Simulation summary

r2SCAN+rVV10 gives monoclinic cesium copper palladium chloride (CsCu2PdCl8) [C2/m] a net magnetic moment of 0.00 μB per atom.